DFT results

When LaIn2Ge in #99 is calculated with r2SCAN, the superconducting Tc for a Coulomb pseudopotential of 0.10 is 0.20 K and the superconducting Tc for a Coulomb pseudopotential of 0.16 is 0.00 K.